Computed values

* cadmium(II) sulfide (CdS) (P63mc), holes: r2SCAN+SOC Seebeck coefficient at 600 K and a carrier concentration of 1e+18 cm⁻³ 679 μV/K, Seebeck coefficient at 600 K and a carrier concentration of 1e+19 cm⁻³ 481 μV/K, Seebeck coefficient at 600 K and a carrier concentration of 1e+20 cm⁻³ 286 μV/K, Seebeck coefficient at 600 K and a carrier concentration of 1e+21 cm⁻³ 114 μV/K
* Ca2B5 (C2/c): r2SCAN plasma frequency 2.02 eV, root mean square (RMS) electron velocity on the Fermi surface 2.68 ×10⁵ m/s, product of electrical resistivity ρ and carrier mean free path λ 35.3 ×10⁻¹⁶ Ω m², minimum plasma energy ħω_p 1.60 eV, largest principal plasma frequency 2.30 eV, resistivity–mean free path product along the best axis 29.2 ×10⁻¹⁶ Ω m²
* Na2TlGaF6 (R3): r2SCAN convex hull distance ΔE_hull 60 meV/atom, cohesive energy 4.00 eV/atom, ρ 4.86 g cm⁻³, spin-orbit-corrected formation energy per atom -2.743 eV/atom
* CdCrO4 (Cmcm), at 600 K: r2SCAN phonon thermal conductivity (κ_ph) 1.8 W m⁻¹ K⁻¹, isotopically pure κ_ph 1.8 W m⁻¹ K⁻¹, polycrystalline lattice thermal conductivity (100 nm grain size) 1.6 W m⁻¹ K⁻¹, lattice thermal diffusivity (D_lat) 0.71 mm²/s, C_V 2.61 MJ/(m³ K), heat-capacity-weighted mean anharmonic linewidth relative to frequency (%) 7.5